| crystal | method | result |
|---|---|---|
| hexagonal Na₃P | PBEsol | volume of the unit cell 184.6 Å³; number of atoms in the cell 8 |
| cubic perovskite CsPbBr₃ | MACE-MPA-0 (machine-learned potential) | unit-cell volume 217.4 Å³; number of atoms in the cell 5 |